crystal & symmetry & theory & result \\
\hline
triclinic C8H16Mn3N6O16 & P-1, triclinic & r²SCAN+U+rVV10 & volume of the unit cell 474.8 Å³; number of atoms in the cell 49 \\
cubic beryllium polonide (BePo) & F-43m, cubic & HSE06+D3 & volume of the unit cell (Z = 4) 188.9 Å³; volume per atom 23.61 Å³ \\
MnRh2Lu & Fm-3m & PBE & volume of the unit cell 261.9 Å³; number of atoms in the cell 16 \\
monoclinic MgCd3Hf4Pt6 & Pm, monoclinic & HSE06 & volume of the unit cell 265.9 Å³; number of formula units Z 1 \\
trigonal NiPt & P3m1, trigonal & MEAM (force field) & volume of the unit cell (Z = 3) 79.45 Å³; volume per atom 13.24 Å³ \\
tetragonal Zr2FeNiSb2 & I-42d, tetragonal & r2SCAN & volume of the unit cell 451.7 Å³; number of atoms in the cell 24 \\
tetragonal Au2Zn & I4/mmm, tetragonal & PBEsol & volume of the unit cell 95.20 Å³; number of atoms in the cell 6 \\
tetragonal Fe6IrPtAl8 & I4/mmm, tetragonal & PET-OMat-S (machine-learned potential) & volume of the unit cell (32 atoms) 397.6 Å³; volume per atom 12.43 Å³ \\